{"compound": "In2SiO5", "space_group": "Pnnm, #58", "method": "r²SCAN", "nearest neighbours (Si–O) [Å]": 1.64, "nearest neighbours (In–O) [Å]": 2.02}
{"compound": "Y5GaBi2", "space_group": "Pnma, #62", "method": "r²SCAN+rVV10", "nearest neighbours (Y–Ga) [Å]": 2.89, "nearest neighbours (Y–Bi) [Å]": 3.17}
{"compound": "Cs3TlFe2Cl8", "space_group": "C2", "method": "r²SCAN+U+rVV10", "nearest neighbours (Fe–Cl) [Å]": 2.28, "nearest neighbours (Tl–Cl) [Å]": 3.02, "nearest neighbours (Cs–Cl) [Å]": 3.41}
{"compound": "K3Tm3NpS8", "space_group": "R-3m", "method": "r²SCAN+rVV10", "nearest neighbours (Np–S) [Å]": 2.70, "nearest neighbours (Tm–S) [Å]": 2.70, "nearest neighbours (K–S) [Å]": 3.17}